First-principles data

Mg3 Se2 Te2 Zn1 (space group R3m, #160) / B1WC / unit cell volume (hexagonal axes): 672.8 Å³ / number of formula units Z: 3
WMo3S8 (space group Pmm2) / GFN1-xTB (tight binding) (remark: doubtful: it relaxed to a cell whose proportions differ from the given one's by over 8%) / volume of the unit cell: 210.9 Å³ / number of formula units Z: 1
Cd5MnPt6 (space group Immm) / r²SCAN / volume of the unit cell (Z = 2): 400.4 Å³ / volume per atom: 16.68 Å³
La2 Mg2 O1 Sb2 (space group I4/mmm, #139) / HSE / conventional cell volume: 325.3 Å³ / number of atoms in the cell: 14
Bi1 K1 Mg1 (space group P4/nmm, #129) / PET-OMat-S (machine-learned potential) / volume of the conventional unit cell (6 atoms): 208.6 Å³
GeNb9O9Cl20F (space group Cm) / r2SCAN+D4 / volume of the conventional unit cell: 1679 Å³ / number of formula units Z: 2 / volume per atom: 20.99 Å³
Au1 Ge4 Rb3 (space group Pmmn, #59) / r2SCAN+rVV10 / cell volume V: 516.5 Å³ / number of atoms in the cell: 16 / volume per atom: 32.28 Å³
Ge1 Mn4 S8 (space group F222, #22) / r²SCAN / volume of the conventional unit cell: 1050 Å³ / number of atoms in the cell: 52
Al1 Ge1 Te3 (space group P-31m, #162) / r2SCAN+D4 / volume of the unit cell: 301.3 Å³ / number of formula units Z: 2
L12 Fe₃Ga (space group Pm-3m, #221) / DFT-LDA / cell volume: 44.65 Å³ / number of atoms in the cell: 4
CsAgCdS2 (space group P2/c) / PET-OMAD-S (machine-learned potential) / conventional cell volume (Z = 2): 273.1 Å³ / volume per atom: 27.31 Å³
O6 Te1 Zr2 (space group P2₁/c, #14) / r²SCAN / unit-cell volume (Z = 8): 918.7 Å³
K6LiAl3Ge2O12 (space group P1) / r²SCAN / cell volume V: 351.4 Å³ / number of atoms in the cell: 24
Ce1 O4 W1 (space group C2/c, #15) / SevenNet-0 (machine-learned potential) / cell volume V: 324.5 Å³ / number of formula units Z: 4
Cd5Hg5S2Se8 (space group Cm) / GGA-PBE / volume of the conventional unit cell: 1182 Å³ / number of formula units Z: 2
Al3 As1 Ga1 N2 P1 (space group Pm, #6) / HSE / volume of the conventional unit cell (8 atoms): 122.6 Å³